compound & theory & volume of the conventional unit cell [Å³] & number of atoms in the cell & volume per atom [Å³] \\
\hline
α-CdP$_{2}$ & PBEsol & 274.4 & 12 & 22.86 \\